Computed values

chromium dinitride (CrN2) (No. 187)
functional: HSE06 with spin–orbit coupling
undoped conductivity over relaxation time (300 K): 0.00018 ×10¹⁸ per Ω m s
undoped conductivity over relaxation time (600 K): 0.049 ×10¹⁸ per Ω m s
undoped conductivity over relaxation time (900 K): 0.42 ×10¹⁸ per Ω m s

Ba2SrAl2As4 (C2/m)
functional: r²SCAN with spin–orbit coupling
remark: The undoped crystal's own electrons and holes change the coefficient by 10 μV/K or more up to 10¹⁸ per cm³ at 600 K and up to 10¹⁹ at 900 K, and the second set's often at heavier doping and lower temperature too. Those values, of which some even have their sign reversed, hang on the gap, and on giving electrons and holes the same relaxation time. r2SCAN usually makes a gap too narrow. HSE06 gives these bands a gap of 0.76 eV
undoped conductivity over relaxation time (third, 300 K): 2.8e-05 ×10¹⁸ per Ω m s
undoped conductivity over relaxation time (third, 600 K): 0.012 ×10¹⁸ per Ω m s
undoped conductivity over relaxation time (third, 900 K): 0.11 ×10¹⁸ per Ω m s

Ba2Ge (Pnma)
functional: r²SCAN with spin–orbit coupling
remark: The undoped crystal's own electrons and holes change the coefficient by 10 μV/K or more up to 10¹⁸ per cm³ at 300 K, up to 10¹⁹ at 600 K and up to 10²⁰ at 900 K, and the second set's often at heavier doping and lower temperature too. Those values, of which some even have their sign reversed, hang on the gap, and on giving electrons and holes the same relaxation time. r2SCAN usually makes a gap too narrow. HSE06 gives these bands a gap of 0.33 eV
undoped conductivity over relaxation time (c, 300 K): 0.013 ×10¹⁸ per Ω m s
undoped conductivity over relaxation time (c, 600 K): 0.27 ×10¹⁸ per Ω m s
undoped conductivity over relaxation time (c, 900 K): 1.0 ×10¹⁸ per Ω m s

La5GaSe8 (No. 82)
functional: HSE06 with spin–orbit coupling
undoped conductivity over relaxation time (a, 900 K): 0.00024 ×10¹⁸ per Ω m s
undoped conductivity over relaxation time (c, 900 K): 9.6e-05 ×10¹⁸ per Ω m s

AsSe2 (No. 5)
functional: HSE06 with spin–orbit coupling
undoped conductivity over relaxation time (best conducting, 900 K): 0.00041 ×10¹⁸ per Ω m s
undoped conductivity over relaxation time (second, 900 K): 0.00035 ×10¹⁸ per Ω m s
undoped conductivity over relaxation time (third, 900 K): 0.00012 ×10¹⁸ per Ω m s

HgPdP2O7 (No. 15)
functional: r²SCAN with spin–orbit coupling
remark: The undoped crystal's own electrons and holes change the coefficient by 10 μV/K or more up to 10¹⁸ per cm³ at 900 K, and the second set's often at heavier doping and lower temperature too. Those values hang on the gap, and on giving electrons and holes the same relaxation time. r2SCAN usually makes a gap too narrow. HSE06 gives these bands a gap of 3.38 eV; The holes are so heavy that they may hop rather than move in bands, which the calculation assumes
undoped conductivity over relaxation time (900 K): 0.00038 ×10¹⁸ per Ω m s

AgSnSeF (No. 129)
functional: r²SCAN with spin–orbit coupling
remark: The undoped crystal's own electrons and holes change the coefficient by 10 μV/K or more up to 10¹⁸ per cm³ at 900 K, and the second set's often at heavier doping and lower temperature too. Those values hang on the gap, and on giving electrons and holes the same relaxation time. r2SCAN usually makes a gap too narrow. HSE06 gives these bands a gap of 1.60 eV
undoped conductivity over relaxation time (a, 600 K): 0.00028 ×10¹⁸ per Ω m s
undoped conductivity over relaxation time (a, 900 K): 0.026 ×10¹⁸ per Ω m s
undoped conductivity over relaxation time (c, 600 K): 5e-05 ×10¹⁸ per Ω m s
undoped conductivity over relaxation time (c, 900 K): 0.0047 ×10¹⁸ per Ω m s

ordered Ga0.5Al0.5P (No. 115)
functional: r²SCAN with spin–orbit coupling
undoped conductivity over relaxation time (a, 900 K): 0.00012 ×10¹⁸ per Ω m s
undoped conductivity over relaxation time (c, 900 K): 0.00013 ×10¹⁸ per Ω m s

Sr2ZnAsP (No. 36)
functional: r²SCAN with spin–orbit coupling
undoped conductivity over relaxation time (600 K): 6.1e-05 ×10¹⁸ per Ω m s
undoped conductivity over relaxation time (900 K): 0.0047 ×10¹⁸ per Ω m s

Ca5Sb3F (I4/mcm)
functional: r²SCAN with spin–orbit coupling
remark: The undoped crystal's own electrons and holes change the coefficient by 10 μV/K or more up to 10¹⁹ per cm³ at 900 K, and the second set's often at heavier doping and lower temperature too. Those values hang on the gap, and on giving electrons and holes the same relaxation time. r2SCAN usually makes a gap too narrow. HSE06 gives these bands a gap of 0.81 eV
undoped conductivity over relaxation time (600 K): 0.011 ×10¹⁸ per Ω m s
undoped conductivity over relaxation time (900 K): 0.16 ×10¹⁸ per Ω m s

Cu2AuAsSe4 (No. 121)
functional: r²SCAN with spin–orbit coupling
remark: The undoped crystal's own electrons and holes change the coefficient by 10 μV/K or more up to 10²¹ per cm³ at 300 K, up to 10²¹ at 600 K and up to 10²¹ at 900 K, and the second set's often at heavier doping and lower temperature too. Those values hang on the overlap, and on giving electrons and holes the same relaxation time. r2SCAN can close a real gap
undoped conductivity over relaxation time (a, 300 K): 35 ×10¹⁸ per Ω m s
undoped conductivity over relaxation time (a, 600 K): 39 ×10¹⁸ per Ω m s
undoped conductivity over relaxation time (a, 900 K): 46 ×10¹⁸ per Ω m s
undoped conductivity over relaxation time (c, 300 K): 34 ×10¹⁸ per Ω m s
undoped conductivity over relaxation time (c, 600 K): 36 ×10¹⁸ per Ω m s
undoped conductivity over relaxation time (c, 900 K): 40 ×10¹⁸ per Ω m s

ordered MoTe1.5Se0.5 (No. 156)
functional: HSE06 with spin–orbit coupling
undoped conductivity over relaxation time (600 K): 0.00094 ×10¹⁸ per Ω m s
undoped conductivity over relaxation time (900 K): 0.035 ×10¹⁸ per Ω m s

Ag2AsPSe4 (No. 1)
functional: r²SCAN with spin–orbit coupling
undoped conductivity over relaxation time (best conducting, 900 K): 0.00083 ×10¹⁸ per Ω m s
undoped conductivity over relaxation time (second, 900 K): 0.00070 ×10¹⁸ per Ω m s
undoped conductivity over relaxation time (third, 900 K): 0.00044 ×10¹⁸ per Ω m s

Ti2Ru3As2 (No. 160)
functional: r²SCAN with spin–orbit coupling
remark: The undoped crystal's own electrons and holes change the coefficient by 10 μV/K or more up to 10¹⁸ per cm³ at 600 K and up to 10¹⁹ at 900 K, and the second set's often at heavier doping and lower temperature too. Those values hang on the gap, and on giving electrons and holes the same relaxation time. r2SCAN usually makes a gap too narrow. HSE06 gives these bands a gap of 0.86 eV
undoped conductivity over relaxation time (a, 300 K): 9.6e-05 ×10¹⁸ per Ω m s
undoped conductivity over relaxation time (a, 600 K): 0.055 ×10¹⁸ per Ω m s
undoped conductivity over relaxation time (a, 900 K): 0.65 ×10¹⁸ per Ω m s
undoped conductivity over relaxation time (c, 300 K): 7.7e-05 ×10¹⁸ per Ω m s
undoped conductivity over relaxation time (c, 600 K): 0.047 ×10¹⁸ per Ω m s
undoped conductivity over relaxation time (c, 900 K): 0.53 ×10¹⁸ per Ω m s

CuGaTeSe (I212121)
functional: r²SCAN with spin–orbit coupling
remark: The undoped crystal's own electrons and holes change the coefficient by 10 μV/K or more up to 10¹⁸ per cm³ at 600 K and up to 10¹⁹ at 900 K, and the second set's often at heavier doping and lower temperature too. Those values, of which some even have their sign reversed, hang on the gap, and on giving electrons and holes the same relaxation time. r2SCAN usually makes a gap too narrow. HSE06 gives these bands a gap of 1.09 eV
undoped conductivity over relaxation time (300 K): 0.00011 ×10¹⁸ per Ω m s
undoped conductivity over relaxation time (600 K): 0.031 ×10¹⁸ per Ω m s
undoped conductivity over relaxation time (900 K): 0.26 ×10¹⁸ per Ω m s

BaSrAg2Se2F2 (No. 99)
functional: r²SCAN with spin–orbit coupling
undoped conductivity over relaxation time (900 K): 0.00041 ×10¹⁸ per Ω m s